First-principles data

Formula & Space group & Method & Remark & Result \\
\hline
rubidium fluoride (RbF) & Fm-3m & GGA-PBE & - & unit-cell volume (8 atoms) 191.8 Å³ \\
Al2AgCuC2O2Cl8 & P1 & HSE06+D3(BJ) & - & cell volume (16 atoms) 378.0 Å³ \\
HgCdBa2O4 & Pmn2_1 & MACE-MPA-0 (machine-learned potential) & - & unit cell volume (16 atoms) 293.1 Å³ \\
Mn3Ti5N & P4/mmm & r2SCAN meta-GGA & - & conventional cell volume 118.5 Å³; number of atoms in the cell 9; volume per atom 13.17 Å³ \\
silver (Ag) & R-3m & r2SCAN meta-GGA & - & conventional cell volume (hexagonal axes) 155.6 Å³; number of atoms in the cell 9 \\
Mg6AsP3 & Ia-3 & r2SCAN meta-GGA & - & conventional cell volume (80 atoms) 1770 Å³ \\
AlNbO4 & I41md & r2SCAN meta-GGA & - & unit cell volume 247.4 Å³; number of formula units Z 4; volume per atom 10.31 Å³ \\
Mg6Te5S & P31m & r2SCAN meta-GGA & - & unit cell volume (Z = 1) 378.7 Å³ \\
monoclinic CoBa2Si2O7 & - & r2SCAN+U & - & unit cell volume 718.6 Å³; number of atoms in the cell 48 \\
PdKH2Cl8 & P-1 & r2SCAN+rVV10 & - & volume of the unit cell 276.0 Å³; number of formula units Z 1; volume per atom 23.00 Å³ \\
NiSiGe & F-43m & optB88-vdW & - & unit cell volume (Z = 4) 179.6 Å³ \\
Mo3NbS7Se & P3m1 & GFN1-xTB (tight binding) & doubtful: it relaxed to a cell whose proportions differ from the given one's by over 8% & cell volume V (Z = 1) 210.9 Å³; volume per atom 17.57 Å³ \\
TiLi2K2S4 & P4_2/mcm & HSEsol & - & unit-cell volume (18 atoms) 422.8 Å³ \\
Co2Sm2Ge & Fdd2 & GGA-PBE & - & volume of the unit cell 765.6 Å³; number of atoms in the cell 40 \\
SnLu4SiS2 & I-4m2 & MS-PBEl & - & unit cell volume 362.3 Å³; number of atoms in the cell 16; volume per atom 22.64 Å³ \\
lithium gallium selenide (LiGaSe2) & P2_12_12_1 & r2SCAN+rVV10 & - & unit-cell volume 378.2 Å³; number of formula units Z 4 \\
Ga2In3N2As3 & R3m & SevenNet-0 (machine-learned potential) & - & volume of the unit cell (hexagonal axes) 652.6 Å³; number of atoms in the cell 30 \\
Sc2GeSe4 & C2/m & r2SCAN+rVV10 & - & unit cell volume 337.4 Å³; number of formula units Z 2 \\
Sn3S2Se & Fmmm & GGA-PBE & - & volume of the conventional unit cell 631.1 Å³; number of formula units Z 4 \\
Hf2N2S & P-3m1 & GGA-PBEsol & - & volume of the unit cell 69.37 Å³; number of formula units Z 1 \\
InSr8N4 & R-3m & GGA-PBEsol & - & conventional cell volume (hexagonal axes, 39 atoms) 1181 Å³ \\
Pd5Te7 & C2/m & r2SCAN meta-GGA & - & volume of the conventional unit cell (24 atoms) 585.1 Å³; volume per atom 24.38 Å³ \\
AgNa2PO4 & I-42m & SevenNet-0 (machine-learned potential) & - & cell volume (Z = 2) 228.9 Å³ \\
Sn2Hf2Se5S & Pmn2_1 & r2SCAN meta-GGA & - & unit-cell volume (20 atoms) 553.2 Å³ \\
BiLaO2Se & P2_1/m & r2SCAN meta-GGA & - & volume of the unit cell 212.2 Å³; number of formula units Z 2 \\
Sc2MgAu4Al & R-3m & r2SCAN meta-GGA & - & cell volume (hexagonal axes, 24 atoms) 431.3 Å³ \\
mercury selenide (HgSe) & R3m & GGA-PBEsol & - & conventional cell volume (hexagonal axes, Z = 18) 1039 Å³ \\
Sn2AuAg5 & Amm2 & HSE12s & - & unit cell volume (Z = 2) 314.0 Å³; volume per atom 19.63 Å³ \\
AlGa3N4 & Pm & GFN1-xTB (tight binding) & - & volume of the unit cell 102.4 Å³; number of formula units Z 1 \\
Co2B & I4/mcm & GGA-PBEsol & - & volume of the conventional unit cell 100.5 Å³; number of formula units Z 4 \\
TaScO3S & P-1 & r2SCAN+rVV10 & - & unit cell volume (Z = 2) 162.1 Å³ \\
Y3NiRh2Al3 & P-62m & GGA-PBEsol & - & unit cell volume 163.7 Å³; number of atoms in the cell 9 \\